First-principles data

Formula	Space group	Theory	Result
CuSbAsO<sub>6</sub>	C2/c, monoclinic	DFT (r2SCAN)	electron mass parallel to the a-axis 3.2 m0; electron effective mass along b 4.3 m0; electron effective mass along c 15 m0
ordered Al<sub>0.4</sub>Ga<sub>0.6</sub>P<sub>0.8</sub>Sb<sub>0.2</sub>	R3m, rhombohedral	DFT-PBEsol	atomic volume 21.8 A^3/atom
Sc<sub>2</sub>Pd<sub>2</sub>BiSb	Pm, monoclinic	DFT (r2SCAN)	atomic volume 21.9 A^3/atom
La<sub>2</sub>AgSi	P2<sub>1</sub>/m, monoclinic	DFT (r2SCAN)	La 5d partial density of states at the Fermi level per eV per La atom 0.83; La 4f partial density of states at the Fermi level per eV per La atom 0.074; Ag 4d partial density of states at the Fermi level per eV per Ag atom 0.038; Si 3p partial density of states at the Fermi level per eV per Si atom 0.25